First-principles data

Crystal & Space group & Theory & Energy of formation [eV per atom] \\
\hline
strontium aluminum oxide (Sr$_2$Al$_2$O$_5$) & Immm & MACE-MPA-0 (machine-learned potential) & -2.85 \\